Calculated properties

Task: estimate the DFT (PBEsol) result for Pt7Co (I4/mmm).
Answer: magnetic moment per atom 0.43 Bohr magnetons per atom

Task: estimate the DFT (PBEsol) result for SrMgAg2Ga2 (P-3m1).
Answer: C33 81.76 GPa, C44 23.69 GPa, Poisson's ratio (Voigt–Reuss–Hill average) 0.281, longitudinal sound speed in the polycrystalline material 4.028 km/s, isotropic aggregate VS 2.223 km/s and elastic-constant Debye temperature TD 265.6 K

Task: estimate the DFT (r2SCAN) result for Rh4NiMn3 (Pmmm).
Answer: CIELAB lightness L* 83, CIELAB a* -1, color parameter b* -2 and CIELAB chroma C* 2

Q: What does DFT (r2SCAN) give for NiLaGe2 (Cmmm)?
A: The La 5d projected DOS at the Fermi level (states/eV per La atom) is 0.44, the La 4f projected DOS at the Fermi level (states/eV per La atom) is 0.078, the Ni 3d projected DOS at the Fermi level (states/eV per Ni atom) is 0.66, the Ge 4s projected DOS at the Fermi level (states/eV per Ge atom) is 0.047 and the Ge 4p projected DOS at the Fermi level (states/eV per Ge atom) is 0.25.

Q: What does HSE06 + spin-orbit coupling give for InCd2CuS4 (I-42m)?
A: The intrinsic electrical conductivity divided by the relaxation time at 900 K is 0.00089 ×10¹⁸ per Ω m s.

Task: estimate the r2SCAN+rVV10 result for Co(0001) on a V-terminated SrVO3(001) substrate (remark: this method failed its lab check).
Answer: W_sep 1.69 J m-2, Wad (capped at 2γ_metal) 1.69 J m-2 and contact angle θ 110 deg

Task: estimate the DFT (r2SCAN) result for NiHf3C (011) (Cmcm) (no spin).
Answer: surface energy 2.11 J m-2

Q: What does DFT (r2SCAN) give for Al2Co5SiB2 (P4/mbm)?
A: The average Bader volume of Co is 12.2 Å³, the average Bader volume of Al is 4.9 Å³, the average Bader volume of Si is 10.7 Å³ and the average Bader volume of B is 8.0 Å³.

Task: estimate the r2SCAN with HSE06 band edges result for La on Ca's site in Ca2Ge7O16 (P-4b2) (remark: further charges may be stable).
Answer: charge-state transition level (+/-) referenced to the VBM 5.00 eV and charge-state transition level (+/-) under the CBM 0.06 eV

Task: estimate the HSE06 + spin-orbit coupling result for p-type transport in γ-MnP4.
Answer: maximum PF/τ at 600 K 20 ×10¹⁰ W/(m K² s) and maximum PF/τ at 900 K 32 ×10¹⁰ W/(m K² s)

Q: What does r2SCAN+rVV10 give for the LaSb5O12(10-14)/cubic SrZrO3(110) interface?
A: The W_sep is 1.50 J m-2, the shortest nearest-neighbor distance across the interface is 1.88 Å and the interfacial dipole energy is 0.0510 eV.

Task: estimate the DFT (r2SCAN) result for Ag3PdSr3 (C2/m).
Answer: dNN(Pd–Ag) 2.70 Å, dNN(Ag–Ag) 2.72 Å, dNN(Sr–Pd) 3.17 Å and dNN(Sr–Ag) 3.22 Å

Task: estimate the MS2 result for ZrCuP2 (P4/nmm).
Answer: ΔEf -0.79 eV/atom

Q: What does DFT (r2SCAN) give for ZnK3H5 (I4/mcm)?
A: The static dielectric constant ε0 is 7.8.

Q: What does r2SCAN with HSE06 band edges give for a vanadium-site vacancy (v_V) in V2Te2O9 (P21/c) (site 4e at 0.29 0.54 0.26)?
A: The number of unpaired electrons in the -5 charge state is 0.00.

Task: estimate the r2SCAN+rVV10 with HSE06 band edges result for Li on Mg's site in MgSnSb2 (I-42d).
Answer: charge-state transition level (0/-) referenced to the VBM 0.02 eV and charge-state transition level (0/-) under the CBM 1.00 eV

Q: What does r2SCAN+rVV10 give for AgGeO3 (Pmma)?
A: The pressure coefficient of the band gap dE_g/dP is -37.4 meV/GPa, the calculated change in band gap per unit volumetric strain is 1.11 eV, the calculated slope of the minimum direct gap vs. ln(V/V0) is 0.59 eV, the logarithmic derivative of the magnetic moment with respect to volume is 0.64 and the bulk modulus under hydrostatic loading is 29.7 GPa.

Q: What does r2SCAN with independent particles and HSE06's gap give for Cu2GaBS4 (I-4) (gap: HSE06, wavelength: 589, thickness: 500)?
A: The variation of the optical absorption onset with polarisation is 0.13 eV, the α(589 nm) is 0.00 per μm, the theoretical maximum solar cell efficiency for a film 500 nm thick is 2.9 %, the electronic contribution to the relative permittivity at the independent-particle level is 6.83 and the νd is 12.7.

Task: estimate the r2SCAN+rVV10 result for amorphous Si85B15 at 2.456 g/cm³ (remark: a learned potential made the glass).
Answer: Young modulus 125.732 GPa, mean coordination 4.140, mean bond length 2.247 Å, formation energy E_f 0.308 eV/atom and pressure 1.774 GPa

Q: What does DFT (r2SCAN) give for AuNiSb4 (P21/c)?
A: The average Bader volume of Ni is 14.2 Å³, the average Bader volume of Au is 23.4 Å³ and the average Bader volume of Sb is 24.8 Å³.

Q: What does DFT (r2SCAN) give for Gd3YAu4 (Pmm2)?
A: The average Bader volume of Gd is 18.6 Å³, the average Bader volume of Y is 16.3 Å³ and the average Bader volume of Au is 30.7 Å³.

Q: What does DFT (r2SCAN) give for AlSc2Y (Immm)?
A: The average Bader volume of Y is 19.9 Å³, the average Bader volume of Sc is 18.1 Å³ and the average Bader volume of Al is 36.5 Å³.

Task: estimate the SOGGA11 result for Zn4ScMg (Pmmm).
Answer: ΔEf -0.25 eV/atom

Task: estimate the r2SCAN with HSE06 band edges result for F substituting for O (F_O) in V2O11Se2 (C2/c) (site 8f at 0.15 0.12 0.91) (remark: further charges may be stable).
Answer: ZPL energy for hole capture by the 0 charge state 2.42 eV, Franck–Condon shift for hole capture at charge 0 0.74 eV, avg. phonon energy (h⁺ capture at q = 0) 89 meV, lower-bound estimate of the Huang–Rhys parameter S for hole trapping in charge state 0 8.4, classical energy barrier for hole capture by multiphonon emission at charge 0 0.96 eV and Eem (radiative h⁺ capture, initial charge 0) 1.68 eV